| crystal | symmetry | theory | calculated E_g (direct) [eV] |
|---|---|---|---|
| C₃H₇N₉O | P2₁/c | r²SCAN+rVV10 | 3.28 |